{"compound": "HgIn₂S₄ (mercury indium sulfide)", "space_group": "I4₁/amd, No. 141", "system": "neutral Sᵢ center, supercell size: 28 atoms", "method": "r2SCAN+D3(BJ)-ATM", "total spin magnetic moment of the cell [Bohr magnetons]": 0.000, "max. atomic spin moment ms [Bohr magnetons]": 0.000}
{"compound": "Ba2Cu", "space_group": "C2/m", "method": "r2SCAN", "magnetic moment [μB per atom]": 0.06}